First-principles data

formula & symmetry & functional & bulk elastic modulus [GPa] \\
\hline
tetragonal W$_2$IrNiCu$_2$Al$_2$ & P$\bar{4}$m2 & PBEsol & 224 \\